We ran r²SCAN on orthorhombic Ge₇C [#25] (under biaxial strain of +2% in the (010) plane) and found that its longest center-to-vertex distance in the Ge coordination polyhedron is 2.523 Å and its out-of-plane strain normal to (010) is -0.729 %.